Calculated properties

## K3Gd(PO4)2 (P21/m)
r2SCAN meta-GGA results
B/G ratio: 1.86
longitudinal wave speed cL: 5.10 km s⁻¹
S-wave velocity VS: 2.85 km s⁻¹
average sound velocity: 3.18 km s⁻¹
Debye temperature: 392 K
glass limit of κ_lat: 1.0 W/mK

## copper lead telluride Cu2PbTe3 (Cm, no. 8)
vdW-DF-cx results
DOS within ~0.4 eV of EF: 0.544 states/eV per atom

## strontium iron oxide SrFeO3 (C2/m, no. 12)
r²SCAN+U results
volume per atom: 14.4 Å3/atom

## niobium telluride Nb2Te (C2/m, no. 12)
r2SCAN meta-GGA results
average imaginary part of the interband relative permittivity (800–2500 nm): 41

## VP2S6 (P1)
r²SCAN+rVV10 and HSE06 results
remark: signs depend on the cell's orientation
e11 component of the piezoelectric stress tensor: 0.01 C m⁻²
e12 component of the piezoelectric stress tensor: -0.06 C m⁻²
e13 component of the piezoelectric stress tensor: -0.05 C m⁻²
e14 component of the piezoelectric stress tensor: 0.02 C m⁻²
e15 component of the piezoelectric stress tensor: 0.08 C m⁻²
e16 component of the piezoelectric stress tensor: -0.26 C m⁻²

## potassium promethium scandium selenide K2PmScSe4 (P2/m, no. 10)
r²SCAN+rVV10 results
conduction-band effective mass: 0.71 mₑ

## C11H19Cl2FeN2PS (P-1, no. 2)
HSE06 hybrid DFT results
computed min. direct gap: 3.31 eV

## C13H8N2OTe (C2, no. 5)
r²SCAN + SOC results
hole-band spin splitting: 0.00 meV
magnitude of the conduction-band spin splitting: 0.00 meV

## InAs/Al0.125Ga0.875As0.0625Sb0.9375 on InP(001)
HSE06 + SOC results
ΔEc (Al0.125Ga0.875As0.0625Sb0.9375 relative to InAs): 1.03 eV
ΔEv (InAs relative to Al0.125Ga0.875As0.0625Sb0.9375): -0.583 eV
computed bandgap of InAs: 0.319 eV
computed bandgap of Al0.125Ga0.875As0.0625Sb0.9375: 0.760 eV

## Sc-Rh-Al compound ScRh4Al3 (P4/mmm, no. 123)
r2SCAN meta-GGA results
stiffness matrix element C11: 327 GPa
stiffness matrix element C12: 118 GPa
stiffness matrix element C13: 145 GPa
stiffness matrix element C33: 291 GPa
stiffness matrix element C44: 102 GPa
stiffness matrix element C66: 107 GPa

## SnHfS2Se2 (Pm, no. 6)
rev-vdW-DF2 results
formation energy per atom: -0.94 eV per atom

## 1T-TiSe2 (P-3m1, no. 164)
r²SCAN+rVV10 results
volumetric swelling on magnesium uptake: 17.4 %
average Mg intercalation voltage: 0.65 V
average binding energy per Mg atom in the voids: 1.31 eV
ΔE vs. competing phases (Mg-filled host): 92 meV/atom

## (100)-oriented MgSrSi2P4 surface (I-4, no. 82), top layer P, then P and SrMgSi2
r2SCAN meta-GGA results
height of occupied surface states above the valence-band maximum (VBM): 0.27 eV
lowest empty surface level below the bottom of the conduction band: 0.27 eV
tensile surface stress τ averaged over in-plane directions: 1.4 N/m

## Sr-Ca compound SrCa11 (P4/mmm, no. 123), Y atom occupying a Ca lattice site (Y_Ca) (site 3 of 5), 1 out of 22
DFT (PBEsol) results
ΔE_sub: 0.52 eV

## strontium hafnium oxide SrHfO3 (P4/mbm, no. 127)
r2SCAN meta-GGA results
density-of-states mass of conduction electrons: 1.0 mₑ
conduction band effective density of states Nc at 300 K: 2.6e+19 per cm³
spacing of the two lowest CBs: 0.00 eV
mh*: 1.8 mₑ
density-of-states mass md* for holes: 3.3 mₑ
NV (300 K): 1.5e+20 per cm³

## WO2F (C2/c, no. 15)
r²SCAN+U results
formation energy per atom: -2.28 eV per atom

## LaSbS (P4/nmm, no. 129), NM calculation
r²SCAN+rVV10 results
formation energy per atom: -1.85 eV per atom

## sinoite (Si2N2O), complex of the H interstitial and an O-on-N antisite defect (H_i–O_N)
PBE0 results
remark: O_N–H_i(+2) is lower with its parts further apart
association energy (O_N (q = +1) + H_i (q = +1) ⇌ (O_N-H_i) (q = +2), energy released on pairing): -1.05 eV

## Al2Ga3N4P (Cm, no. 8), (010) biaxial strain, ε = +2%
DFT (PBEsol) results
frequency of the lowest Γ-point optical mode (negative values denote imaginary frequencies): 103.9 cm-1

## barium calcium iron oxide Ba2CaFeO6 (Fm-3m, no. 225), at a temperature of 300 K
r²SCAN+U results
frequency ω at which the normalized cumulative κL of 100 nm grains reaches 50%: 61 cm-1
frequency ω at which the normalized cumulative κL of 100 nm grains reaches 90%: 203 cm-1

## gold aluminum germanide Au2Al3Ge (Pn-3m, no. 224)
r2SCAN meta-GGA results
ρ: 8.23 g/cm3
energy relative to competing phases: 89 meV/atom
cohesive energy per atom: 3.87 eV per atom
DOS at EF: 0.27 per eV per atom

## La-Mg-Al compound La2Mg3Al (R-3m, no. 166)
r2SCAN meta-GGA results
electronic density of states at the Fermi level N(EF): 0.66 per eV per atom

## ytterbium iridium antimonide YbIrSb (Pnma, no. 62)
r2SCAN meta-GGA results
minimum Ir–Sb interatomic distance: 2.65 Å
minimum Yb–Ir interatomic distance: 3.00 Å

## SiC (I4cm, no. 108)
G0W0 with the Wannier-Mott model (from r²SCAN) results
remark: estimated for the indirect exciton, with the direct one at 3.94 eV, and with the binding by the Wannier-Mott model
computed optical gap E_opt from G_0W_0 plus the Bethe-Salpeter equation: 3.54 eV
experiment: SiC (2H, P63mc): band gap 3.2 eV

## cesium thallium oxide CsTlO2 (R3m, no. 160)
DFT (PBEsol) results
bulk elastic modulus: 77 GPa

## CsKZrS3 (C2/c), Al on Zr's site, in the growth that favours it most
r²SCAN+rVV10 with HSE06 band edges results
formation energy E_f of the defect with charge +3 for a Fermi level at the top of the valence band: -0.85 eV
formation energy E_f of the defect with charge +2 for a Fermi level at the top of the valence band: -0.54 eV
formation energy E_f of the defect with charge +1 for a Fermi level at the top of the valence band: -0.44 eV
formation energy E_f of the defect with charge 0 for a Fermi level at the top of the valence band: 1.04 eV
formation energy E_f of the defect with charge -1 for a Fermi level at the top of the valence band: 2.13 eV

## Hf2W2N3 (Imm2), -3% biaxial strain in the (010) plane
mBEEF results
computed bandgap: 0.00 eV

## tetragonal ZnGeP2 (110)/hexagonal BN (0001) interface
r²SCAN+rVV10 results
work of interfacial separation: 0.266 J/m^2
closest atomic contact across the interface: 3.31 Å
interface dipole: 0.298 eV

## NbOIBrCl (C2, no. 5)
r²SCAN+rVV10 results
density-of-states mass of conduction electrons: 7.9 mₑ
conduction band effective density of states Nc at 300 K: 5.6e+20 per cm³
spacing of the two lowest CBs: 0.03 eV
mh*: 3.0 mₑ
density-of-states mass md* for holes: 6.0 mₑ
NV (300 K): 3.7e+20 per cm³

## V-Mo-Ru compound V5MoRu4 (P4/mmm, no. 123)
DFT (PBEsol) results
DOS within ~0.2 eV of EF: 1.191 states/eV per atom
G_VRH: 105.1 GPa
E_VRH: 278.9 GPa
elastic tensor component C11: 409.8 GPa
elastic tensor component C12: 196.0 GPa
elastic tensor component C13: 198.1 GPa

## Sr-Ir compound Sr4Ir (I41/amd, no. 141)
r2SCAN meta-GGA results
electronic density of states at the Fermi level N(EF): 0.61 per eV per atom

## FeRh5Pd2 (I4/mmm)
r2SCAN meta-GGA results
real part of the relative permittivity at 633 nm: -27
optical dielectric constant (imaginary part, 633 nm): 31